Formula & Space group & Theory & Result \\
\hline
KV(SO4)2 & R-3 & r²SCAN+U & magnetic Curie temperature 1.9 K; T_ord (mean field) 3.9 K; asymptotic Curie temperature 3.9 K; total magnon bandwidth W_mag 1.5 meV \\
Pb5Sn5Se9S & Pmc21 & vdW-DF3-opt2 & ρ 7.12 g/cm^3; energy relative to competing phases 23 meV atom⁻¹ \\